When VSrSi₂O₆ in C2/c is calculated with hybrid DFT (HSE06), the calculated lowest direct bandgap is 3.46 eV. We ran r2SCAN+U on V7O13 in P1 and found that its single-crystal elastic constant C45 is 2.5 GPa, its single-crystal elastic constant C46 is -9.4 GPa and its single-crystal elastic constant C56 is 16.1 GPa. We ran DFT (r2SCAN) on CoZnIn in Pmmm and found that its reflectance (λ = 450 nm) is 50 %, its reflectance (λ = 550 nm) is 55 %, its reflectance (λ = 633 nm) is 56 % and its reflectance (λ = 650 nm) is 57 %. When La₂RhAu₃Ge₄ (lanthanum rhodium gold germanide) in P4̄m2 is calculated with DFT (r2SCAN), the unscreened Drude plasma energy is 4.05 eV, the smallest principal Drude plasma energy ħω_p is 3.22 eV, the lowest plasmon energy is 13.16 eV, the plasmonic FOM (−Re ε/Im ε) at 633 nm is 0.05, the fraction of incident sunlight absorbed by an opaque specimen is 42 % and the visible light transmittance of a 10 nm film is 27 %. We ran DFT (r2SCAN) on PdTcF₆ (palladium technetium fluoride) in R3̄ and found that its conduction-band effective mass parallel to the ab plane is 7.8 m₀ and its me* along c is 8.6 m₀. When Se-Si-Ge glass (34 at.% Si and 8 at.% Ge, balance Se) is calculated with r2SCAN+rVV10 (remark: a learned potential made the glass), the optical relative permittivity ε_opt is 5.96 and the zero-frequency dielectric constant is 8.26. When the Hf-Zr-Zn compound HfZr₆Zn₅ in Immm is calculated with DFT (r2SCAN), the DOS at the Fermi level is 0.72 per eV per atom. We ran DFT (r2SCAN) on the Co-Ni compound CoNi₂ in Cmcm and found that its unscreened Drude plasma energy is 6.88 eV, its smallest principal Drude plasma energy ħω_p is 6.77 eV, its lowest plasmon energy is 11.65 eV, its plasmonic FOM (−Re ε/Im ε) at 633 nm is 0.44, its fraction of incident sunlight absorbed by an opaque specimen is 28 % and its visible light transmittance of a 10 nm film is 17 %. We ran HSE06 with spin–orbit coupling on electrons in HfTiO4 in P2/c and found that its S at carrier concentration 1e+18 cm⁻³ and T = 900 K is -833 μV K⁻¹, its S at carrier concentration 1e+19 cm⁻³ and T = 900 K is -635 μV K⁻¹, its S at carrier concentration 1e+20 cm⁻³ and T = 900 K is -437 μV K⁻¹ and its S at carrier concentration 1e+21 cm⁻³ and T = 900 K is -240 μV K⁻¹. When Ga₂CuPt₂MnTi₂ in P4̄m2 is calculated with MACE-MPA-0 (machine-learned potential), the lowest zone-center optical phonon frequency (negative if imaginary) is 69.34 cm^-1. We ran DFT (r2SCAN) on KZnBe₃F₉ (potassium zinc beryllium fluoride) in P6̄c2 (at 300 K) and found that its 50% thermal conductivity accumulation frequency is 45 cm^-1 and its 90% thermal conductivity accumulation frequency is 248 cm^-1. We ran DFT (r2SCAN) on Rb₂KOsO₄ (rubidium potassium osmium oxide) in I4/mmm and found that its effective mass of electrons is 12.00 m₀. We ran r2SCAN+rVV10 on Ca₅GeBr₁₂ in C2/m (at 300 K) and found that its median group velocity vg of the heat carriers in the direction of maximum thermal conductivity is 1.5 km s⁻¹ and its median τ of heat-carrying phonons along the κ_max direction is 7.1 ps. We ran DFT-PBEsol on Ti₂ZrMoC₄ (titanium zirconium molybdenum carbide) in C2/m and found that its elastic-constant Debye temperature TD is 821.1 K. We ran DFT-PBEsol on the Lu-Au-Cu compound Lu₂AuCu in Pmc2₁ and found that its formation energy per atom is -0.55 eV/atom. We ran r2SCAN+U on bixbyite Ce₂O₃ and found that its per-atom electron population of the occupied Ce(5d) states is 1.2, its Ce 5d-band center vs. VBM (occupied states) is -4.70 eV, its per-atom electron population of the occupied Ce(4f) states is 1.2, its Ce 4f-band center vs. VBM (occupied states) is -0.48 eV, its per-atom electron population of the occupied O(2p) states is 4.8 and its O 2p-band center vs. VBM (occupied states) is -4.22 eV.